Within r²SCAN, Nb5Pd4Pt (space group P4/mmm, No. 123) is found to have a G-modulus of 83.7 GPa, a Young's modulus E of 222 GPa, a Poisson coefficient of 0.33, a ρ of 11.2 g cm⁻³, an incompressibility K of 213 GPa and a universal anisotropic index of 2.5.